First-principles data

| Crystal | Space group | Theory | Remark | net magnetization [μB/atom] |
|---|---|---|---|---|
| Cu₂Sr₂I | P6̄m2 | DFT (r2SCAN) | - | 0.00 |
| Ag₂RuO₆As | P1̄ | DFT-PBEsol | - | 0.00 |
| Fe₂TlS₂ | Cmcm | DFT (r2SCAN) | the magnetic order is undecided | 0.00 |
| AlSr₂LiSi₂ | Pmc2₁ | DFT (r2SCAN) | - | 0.00 |
| Al₂NiFe | Fm3̄m | DFT (r2SCAN) | - | 0.00 |
| Cd₂Y | P3̄m1 | DFT (r2SCAN) | - | 0.00 |
| NaB4CN3 | Cmcm | DFT (r2SCAN) | - | 0.00 |
| InClF2 | P42/mnm | r2SCAN+rVV10 | - | 0.00 |
| tetragonal spinel copper manganite | - | DFT (r2SCAN) | - | 0.00 |
| YSiB | P6̄m2 | DFT (r2SCAN) | - | 0.00 |
| Li7Ge2 | P-3m1 | DFT-PBEsol | - | 0.00 |
| KIrCl4F2 | C2/c | DFT (r2SCAN) | - | 0.00 |
| CsLaW₂O₈ (cesium lanthanum double tungstate) | R3̄ | DFT (r2SCAN) | - | 0.00 |
| CoKO₂ | P3̄m1 | r2SCAN+U | - | 0.00 |
| InPd₂Sc₂ | P4/mbm | DFT (r2SCAN) | - | 0.00 |
| GaPtFe₂ | P4/mmm | DFT (r2SCAN) | - | 1.41 |